First-principles data

Task: estimate the DFT-r2SCAN result for Ba2AgCuSe2F2 (P-4m2).
Answer: volume of the conventional unit cell 172.3 Å³, number of atoms in the cell 8 and volume per atom 21.54 Å³

Q: What does DFT-PBEsol give for RhTaO4 (I41md)?
A: The unit-cell volume is 266.1 Å³, the number of formula units Z is 4 and the volume per atom is 11.09 Å³.

Q: What does DFT-PBE give for ZnSn2Te3 (#164)?
A: The volume of the unit cell (Z = 1) is 177.1 Å³.

Q: What does DFT (LDA) give for CsCl-type AlRu?
A: The cell volume is 25.78 Å³ and the number of formula units Z is 1.

Task: estimate the r2SCAN+D3(BJ) result for MgSiN2 (#156).
Answer: unit-cell volume (Z = 1) 42.94 Å³ and volume per atom 10.73 Å³

Task: estimate the PET-MAD-S 1.6 (machine-learned potential) result for Ti2CN (#123).
Answer: unit cell volume (Z = 1) 39.52 Å³ and volume per atom 9.881 Å³

Q: What does r2SCAN+rVV10 give for ReSn7Ag16Te8S16 (#42)?
A: The unit cell volume (192 atoms) is 5073 Å³.

Q: What does PBE+D3(BJ) give for SnO2 (#164)?
A: The cell volume V is 40.79 Å³ and the number of formula units Z is 1.

Q: What does DFT-r2SCAN give for In3Pd2Sc3 (#189)?
A: The cell volume V is 162.2 Å³ and the number of atoms in the cell is 8.

Task: estimate the PET-OMat-S (machine-learned potential) result for V2TaNbO8 (C222).
Answer: unit cell volume 308.4 Å³, number of formula units Z 2 and volume per atom 12.85 Å³

Task: estimate the DFT (LDA) result for Y2Ir2In (Immm).
Answer: volume of the unit cell 204.9 Å³ and number of atoms in the cell 10

Task: estimate the SOGGA result for Au2MgZn (P4/mmm).
Answer: volume of the conventional unit cell 64.18 Å³ and number of formula units Z 1

Task: estimate the Stillinger-Weber (force field) result for CdHg3Se4 (#160).
Answer: cell volume V (hexagonal axes) 672.8 Å³ and number of atoms in the cell 24

Task: estimate the SevenNet-0 (machine-learned potential) result for Ag2ZnCl4 (I-4).
Answer: cell volume V (14 atoms) 389.3 Å³

Task: estimate the DFT-PBEsol result for ilmenite-type ZnGeO3.
Answer: conventional cell volume (hexagonal axes) 298.2 Å³ and number of formula units Z 6

Task: estimate the MACE-MPA-0 (machine-learned potential) result for ZrPbTe3 (#99) (remark: doubtful: it relaxed to a cell whose proportions differ from the given one's by over 8%).
Answer: conventional cell volume (Z = 1) 192.1 Å³ and volume per atom 38.41 Å³

Task: estimate the DFT-r2SCAN result for ZnCs3AsO (#186).
Answer: volume of the unit cell 507.2 Å³ and number of formula units Z 2

Q: What does DFT-r2SCAN give for ThMnN3 (#221)?
A: The unit-cell volume is 55.60 Å³, the number of formula units Z is 1 and the volume per atom is 11.12 Å³.

Q: What does vdW-DF-C09 give for CdHfN2 (P3m1)?
A: The unit cell volume (4 atoms) is 54.30 Å³ and the volume per atom is 13.57 Å³.

Q: What does DFT-r2SCAN give for NbTi2Ge3 (#187)?
A: The cell volume (Z = 1) is 98.37 Å³.

Q: What does DFT-r2SCAN give for RuMnTaTi (#35)?
A: The cell volume (8 atoms) is 114.6 Å³.

Task: estimate the DFT-r2SCAN result for BiLa3S6 (#148).
Answer: unit cell volume (hexagonal axes, Z = 6) 1786 Å³ and volume per atom 29.76 Å³

Task: estimate the DFT-HSE06 result for TiN (#187).
Answer: unit-cell volume 19.32 Å³ and number of formula units Z 1

Q: What does DFT-PBEsol give for Cd3Mg2O5 (#44)?
A: The unit-cell volume is 286.1 Å³ and the number of formula units Z is 2.